monoclinic Au5Zn (C2/m) by DFT (r2SCAN) -> ε″ (interband, 0.5 eV) 68, ε″ (interband, 0.75 eV) 30, ε″ (interband, 1 eV) 18, ε″ (interband, 1.25 eV) 8.8, ε″ (interband, 1.5 eV) 5.1, ε″ (interband, 2 eV) 2.6
HfTiRu2 (Fm-3m) by DFT (r2SCAN) -> ε″ (interband, 3 eV) 28, ε″ (interband, 5 eV) 16